At the r2SCAN level, Ta14WSn [Cmmm] shows a per-atom electron population of the occupied Ta(5d) states of 4.0, a mean energy of the filled tantalum 5d states measured from the Fermi level of -1.82 eV, a per-atom electron population of the occupied W(5d) states of 5.0, a mean energy of the filled tungsten 5d states measured from the Fermi level of -2.01 eV, a per-atom electron population of the occupied Sn(5s) states of 1.2 and a mean energy of the filled tin 5s states measured from the Fermi level of -8.82 eV.
At the r2SCAN+U level, Ni3MoO4(TeO3)2 [P212121, No. 19] shows a per-atom electron population of the occupied Ni(3d) states of 8.2, a normalized first moment of the occupied Ni 3d projected density of states about the VBM of -2.46 eV, a per-atom electron population of the occupied Mo(4d) states of 3.4, a normalized first moment of the occupied Mo 4d projected density of states about the VBM of -4.44 eV, a per-atom electron population of the occupied Te(5s) states of 1.3 and a normalized first moment of the occupied Te 5s projected density of states about the VBM of -8.09 eV.
According to r2SCAN+rVV10, AgTe3I [Pmna] has a per-atom electron population of the occupied I(5p) states of 5.5 and a normalized first moment of the occupied I 5p projected density of states about the VBM of -2.23 eV.
According to r2SCAN, Hf10VSnSb4 [I422, No. 97] has a per-atom electron population of the occupied Sn(5p) states of 3.1, a mean energy of the filled tin 5p states measured from the Fermi level of -3.32 eV, a per-atom electron population of the occupied Sb(5s) states of 1.4, a mean energy of the filled antimony 5s states measured from the Fermi level of -10.57 eV, a per-atom electron population of the occupied Sb(5p) states of 3.6 and a mean energy of the filled antimony 5p states measured from the Fermi level of -3.99 eV.
At the r2SCAN level, Pt4CuGa [C2/m] shows a per-atom electron population of the occupied Ga(4p) states of 2.3 and a mean energy of the filled gallium 4p states measured from the Fermi level of -5.10 eV.
At the r2SCAN level, CrB-type PrNi shows a per-atom electron population of the occupied Pr(5d) states of 2.4, a mean energy of the filled praseodymium 5d states measured from the Fermi level of -1.91 eV, a per-atom electron population of the occupied Ni(3d) states of 8.9 and a mean energy of the filled nickel 3d states measured from the Fermi level of -1.73 eV.
According to r2SCAN, TlGaSi3O8 [P-1, No. 2] has a per-atom electron population of the occupied Tl(6s) states of 1.9, a normalized first moment of the occupied Tl 6s projected density of states about the VBM of -1.98 eV, a per-atom electron population of the occupied Tl(6p) states of 0.4, a normalized first moment of the occupied Tl 6p projected density of states about the VBM of -2.29 eV, a per-atom electron population of the occupied Ga(4s) states of 0.5 and a normalized first moment of the occupied Ga 4s projected density of states about the VBM of -6.25 eV.
According to r2SCAN+rVV10, Tl2AuTaS4 [Fddd, No. 70] has a per-atom electron population of the occupied Tl(6s) states of 1.9, a normalized first moment of the occupied Tl 6s projected density of states about the VBM of -4.27 eV, a per-atom electron population of the occupied Tl(6p) states of 0.9, a per-atom electron population of the occupied Au(5d) states of 9.5, a normalized first moment of the occupied Au 5d projected density of states about the VBM of -3.54 eV and a per-atom electron population of the occupied Ta(5d) states of 3.8.
At the r2SCAN level, La2Mg4RuCu [Amm2, No. 38] shows a per-atom electron population of the occupied Cu(3d) states of 9.8 and a mean energy of the filled copper 3d states measured from the Fermi level of -3.18 eV.
At the r2SCAN level, La2Rh3Ir2B4 [Fmmm, No. 69] shows a per-atom electron population of the occupied Ir(5d) states of 7.8, a mean energy of the filled iridium 5d states measured from the Fermi level of -3.91 eV, a per-atom electron population of the occupied B(2p) states of 2.4 and a mean energy of the filled boron 2p states measured from the Fermi level of -4.46 eV.
At the r2SCAN level, Ba2Pd6AuSi [C2/m, No. 12] shows a per-atom electron population of the occupied Ba(5p) states of 6.0, a mean energy of the filled barium 5p states measured from the Fermi level of -13.38 eV, a per-atom electron population of the occupied Pd(4d) states of 9.5, a mean energy of the filled palladium 4d states measured from the Fermi level of -2.64 eV, a per-atom electron population of the occupied Au(5d) states of 9.7 and a mean energy of the filled gold 5d states measured from the Fermi level of -4.31 eV.
According to r2SCAN, BaBi2B4O10 [P21/c, No. 14] has a per-atom electron population of the occupied Ba(5p) states of 5.9, a normalized first moment of the occupied Ba 5p projected density of states about the VBM of -10.53 eV, a per-atom electron population of the occupied Bi(6s) states of 1.8, a normalized first moment of the occupied Bi 6s projected density of states about the VBM of -8.05 eV, a per-atom electron population of the occupied Bi(6p) states of 1.4 and a normalized first moment of the occupied Bi 6p projected density of states about the VBM of -3.56 eV.